Simulation summary

Compound, Space group, Theory, Wavenumber of the lowest-lying optical phonon at the Brillouin zone centre (negative if imaginary) [1/cm]
Ir₄MnV₃, Cmmm, PET-OMat-S (machine-learned potential), 40.22